{"formula": "Y₃TaPt₁₂", "sg": "No. 123", "case": "neutral V_Y (site 2 of 2), 32 atoms/cell", "xc": "DFT-r2SCAN", "average nearest-neighbor outward relaxation at the defect site [Å]": -0.083, "displacement d_max of the most displaced host atom [Å]": 0.182}